* hexagonal intermetallic ZrNiCuAl [P-6m2, hexagonal]: r2SCAN meta-GGA D(E) averaged from about 0.2 eV below to about 0.2 eV above EF 0.580 states/eV per atom
* monoclinic intermetallic Ag7Cu3 [C2/m, monoclinic], pressurized to 8 GPa: r²SCAN+D3(BJ)-ATM D(E) averaged from about 0.2 eV below to about 0.2 eV above EF 0.246 states/eV per atom
* trigonal Zr3TaGe2 (zirconium tantalum germanide) [P-3m1, trigonal]: PBEsol+SOC D(E) averaged from about 0.2 eV below to about 0.2 eV above EF 0.608 states/eV per atom
* cubic intermetallic PtAu [Pm-3m, cubic]: HSE06 hybrid DFT D(E) averaged from about 0.2 eV below to about 0.2 eV above EF 0.561 states/eV per atom, average band velocity magnitude at EF 5.590 10⁵ m/s
* tetragonal In3AuSb4 (indium gold antimonide) [I-42m, tetragonal]: SCAN D(E) averaged from about 0.2 eV below to about 0.2 eV above EF 0.491 states/eV per atom
* La2PdGa10, (101) film, about 13 Å thick (on the ordered crystal's own axes): r2SCAN meta-GGA D(E) averaged from about 0.2 eV below to about 0.2 eV above EF 0.303 states/eV per atom
* orthorhombic HfNiSi3 (hafnium nickel silicide) [Cmmm, orthorhombic], (010) surface plane, 10.1 Å thick film: DFT (PBEsol) D(E) averaged from about 0.2 eV below to about 0.2 eV above EF 0.486 states/eV per atom
* SrRhGa [P4/nmm], +1.5% biaxial strain in the (001) plane: DFT (PBEsol) D(E) averaged from about 0.2 eV below to about 0.2 eV above EF 0.285 states/eV per atom, E(ε) − E(0) 3.972 meV atom⁻¹, average in-plane normal stress (+ tensile, − compressive) 1.860 GPa
* orthorhombic intermetallic RuCo6Ni2 [Immm, orthorhombic]: DFT (PBEsol) (remark: doubtful: two programs disagree under PBEsol) D(E) averaged from about 0.2 eV below to about 0.2 eV above EF 1.322 states/eV per atom, DOS spin polarization near EF -39.32 %, highest spin magnetic moment among all atomic sites 1.628 μ_B
* hexagonal close-packed ruthenium, uniaxial strain ε = +3% along [0001]: HSE06 hybrid DFT D(E) averaged from about 0.2 eV below to about 0.2 eV above EF 0.650 states/eV per atom, average band velocity magnitude at EF 8.085 10⁵ m/s, stress along the uniaxial loading direction (positive for tension) 18.01 GPa
* Ir3Co [I4/mmm], -2% uniaxial strain along [001]: OFR2 D(E) averaged from about 0.2 eV below to about 0.2 eV above EF 1.106 states/eV per atom, average band velocity magnitude at EF 4.303 10⁵ m/s, DOS spin polarization near EF 1.05 %, highest spin magnetic moment among all atomic sites 1.412 μ_B
* cubic intermetallic LaYCuZn [F-43m, cubic], in the LaYAgZn lattice: DFT (PBEsol) D(E) averaged from about 0.2 eV below to about 0.2 eV above EF 1.008 states/eV per atom, average band velocity magnitude at EF 3.118 10⁵ m/s, Drude plasma energy ħω_p averaged over directions 3.772 eV, directionally averaged resistivity–mean free path product 14.91 10⁻¹⁶ Ω m²